Simulation summary

Q: What does r²SCAN give for HfWO5 (space group P1)?
A: The cell volume (7 atoms) is 96.11 Å³ and the volume per atom is 13.73 Å³.

Task: estimate the rVV10 result for W2Nb2S4Te3Se (space group Pm).
Answer: cell volume 271.4 Å³ and number of atoms in the cell 12

Q: What does r²SCAN give for CaY2ZrO6 (space group R3)?
A: The cell volume (hexagonal axes, 30 atoms) is 421.8 Å³.

Q: What does HSE give for CdZn7O8 (space group P3m1)?
A: The cell volume is 198.7 Å³, the number of atoms in the cell is 16 and the volume per atom is 12.42 Å³.

Q: What does r²SCAN give for CoMnO2 (space group R-3m)?
A: The cell volume (hexagonal axes, Z = 3) is 120.6 Å³.

Q: What does PET-OMat-S+D3(BJ) (machine-learned potential) give for hexagonal La2O3 (space group P-3m1)?
A: The cell volume (5 atoms) is 80.99 Å³.

Task: estimate the PET-OMat-S (machine-learned potential) result for IrPd3Ge2Si2 (space group P4mm).
Answer: cell volume 120.6 Å³ and number of atoms in the cell 8

Task: estimate the PET-MAD-S 1.6 (machine-learned potential) result for SrTaIr (space group P4/nmm).
Answer: cell volume (6 atoms) 153.9 Å³

Q: What does rVV10 give for SnZrSe3Te (space group P3m1)?
A: The cell volume (6 atoms) is 167.8 Å³.

Task: estimate the GGA-PBE result for Fe3Pd (space group Pm-3n).
Answer: cell volume 105.0 Å³ and number of formula units Z 2

Task: estimate the r²SCAN result for UCo4Sn (space group F-43m).
Answer: cell volume (24 atoms) 326.8 Å³ and volume per atom 13.62 Å³

Q: What does WC give for ZrAu5P (space group P4/mmm)?
A: The cell volume is 129.1 Å³, the number of atoms in the cell is 7 and the volume per atom is 18.44 Å³.

Task: estimate the revPBE+D3 result for LiNO3 (lithium nitrate) (space group R-3c).
Answer: cell volume (hexagonal axes) 294.6 Å³ and number of atoms in the cell 30

Task: estimate the r²SCAN result for Au2Al2SeTe3 (space group C2).
Answer: cell volume 457.2 Å³ and number of formula units Z 2

Task: estimate the r²SCAN+rVV10 result for Mg4Re2Te3O20 (space group P-3).
Answer: cell volume (29 atoms) 352.6 Å³

Task: estimate the GGA-PBE result for NbVMn (space group Imma).
Answer: cell volume 171.2 Å³, number of atoms in the cell 12 and volume per atom 14.27 Å³